DFT results

We ran DFT-r2SCAN on PrB2C2 (space group P4/mbm) and found that its superconducting gap with the 4f electrons treated as nonmagnetic is 0.15 meV, its superconducting gap spread without 4f moments is 43 %, its London magnetic penetration depth with 4f moments neglected is 46 nm, its SC coherence length (4f electrons treated as nonmagnetic) is 770 nm, its Sommerfeld constant γ including the electron-phonon factor (1 + λ) is 3.1 mJ/(K² mol of formula units) and its DOS at E$_F$ summed over both spin channels is 0.19 per eV per atom. When TmNiGa (space group Pnma) is calculated with DFT-r2SCAN, the superconducting gap with the 4f electrons treated as nonmagnetic is 0.089 meV, the London magnetic penetration depth with 4f moments neglected is 65 nm, the SC coherence length (4f electrons treated as nonmagnetic) is 660 nm, the Sommerfeld constant γ including the electron-phonon factor (1 + λ) is 5.5 mJ/(K² mol of formula units), the DOS at E$_F$ summed over both spin channels is 0.53 per eV per atom and the ħω_p is 3.7 eV.